DFT results

r2SCAN+U predicts that NiInO3 (P21/c) has a net magnetization of 0.20 μ_B/atom.

GGA-PBEsol predicts that rhombohedral Al3GaN7Sc3 (R3m) has a cell volume per atom of 9.7 A^3/atom.

r²SCAN predicts that tetragonal LuCmV2O8 (I-4m2) has an average atomic basin volume of lutetium from Bader analysis of 11.8 Å³, a ⟨V_Bader⟩(Cm) of 15.9 Å³, an average atomic basin volume of vanadium from Bader analysis of 7.4 Å³ and an average atomic basin volume of oxygen from Bader analysis of 14.9 Å³.

HSE gives rhombohedral GaGdIr3Y (R3m) a near-Fermi-level density of states (DOS, window half-width ≈ 0.4 eV) of 0.415 states/eV per atom, a degree of spin polarisation around E_F of 4.39 %, a largest on-site spin moment of 7.101 μ_B and a mixing energy relative to Y2Ir3Ga and Gd2Ir3Ga in the R-3m structure of 1.496 meV/atom.